Simulation summary

Task: estimate the DFT (PBEsol) result for AuInTe2 (space group Ibam).
Answer: formation energy -0.2 eV per atom

Q: What does DFT (LDA) give for TaRhRu₂ (space group P4/mmm, tetragonal)?
A: The electronic DOS in a window of about ±0.2 eV centered on the Fermi energy is 0.928 states/eV per atom and the average Fermi velocity is 4.848 10⁵ m/s.

Q: What does DFT (r2SCAN) give for Mn₂SeS (space group P6̄m2, hexagonal)?
A: The total magnetic moment per atom is 0.0 Bohr magnetons per atom.

Task: estimate the WC result for B2 cobalt aluminide (-1% (001) biaxial strain).
Answer: electronic DOS in a window of about ±0.2 eV centered on the Fermi energy 0.402 states/eV per atom and average Fermi velocity 2.956 10⁵ m/s